Formula & Space group & System & Method & Remark & Result \\
\hline
AlCoFe$_7$Nb$_3$ & P3m1 & - & r²SCAN & - & nearest neighbours (Fe–Fe) 2.38 Å; nearest neighbours (Fe–Co) 2.40 Å; nearest neighbours (Nb–Fe) 2.77 Å; nearest neighbours (Fe–Al) 2.78 Å \\
RhLaH$_4$ & Immm & - & r²SCAN & - & nearest neighbours (Rh–H) 1.66 Å; nearest neighbours (La–H) 2.59 Å \\
NaKS & Pnma & at a temperature of 300 K & r²SCAN & - & lattice thermal conductivity (a) 1.9 W/(m K); lattice thermal conductivity (b) 2.4 W/(m K); lattice thermal conductivity (c) 1.9 W/(m K) \\
Ga$_2$K$_2$GeO$_6$ & C2/m & under 9 GPa & r²SCAN & without LO-TO splitting & highest zone-center phonon 651 cm-1 \\
fluorite-type UN$_2$ & - & - & r²SCAN & - & calculated least direct gap with spin-orbit coupling 1.00 eV \\
La2ScRh4Si3 & P-4m2 & - & r²SCAN & - & volume 18.3 Å³/atom \\
MnZn$_2$MgS$_4$ & I$\bar{4}$2m & - & r²SCAN & - & quadrupole coupling size (Zn) 2.07 MHz; highest NQR line (Zn) 0.620 MHz; field gradient Vzz (Mn) -1.20 ×10²¹ V/m²; field gradient's asymmetry (Mn) 0.01; quadrupole coupling size (Mn) 9.54 MHz; highest NQR line (Mn) 2.86 MHz \\
TaS$_3$ & C2/m & - & r²SCAN+rVV10 & - & colour CIELAB (L*) 62; colour CIELAB (a*) -1; colour CIELAB (b*) -5; colour CIELAB (C*) 5 \\